Cs2MnVI6 (space group Fm-3m) / r2SCAN+U+rVV10 / conventional cell volume (40 atoms): 1537 Å³
K2Sb2SSe3 (space group P1) / DFT-HSE06 / cell volume V: 267.3 Å³ / number of formula units Z: 1
CrIr2Rh (space group P4/mmm) / PET-OMat-S (machine-learned potential) / conventional cell volume (Z = 1): 55.19 Å³
Al3GaN2P2 (space group Cmm2) / HISS / unit-cell volume: 235.8 Å³ / number of atoms in the cell: 16
face-centered cubic elemental antimony / DFT-PBE / unit cell volume (4 atoms): 111.2 Å³
Ba4MgSbO8 (space group Cmmm) / DFT-r2SCAN / unit cell volume: 448.6 Å³ / number of atoms in the cell: 28
As2AlB3N6 (space group P3m1) / r2SCAN+D3(BJ) / cell volume: 128.3 Å³ / number of atoms in the cell: 12
ScMgAu2 (space group Fm-3m) / DFT-PBEsol / unit-cell volume: 288.2 Å³ / number of formula units Z: 4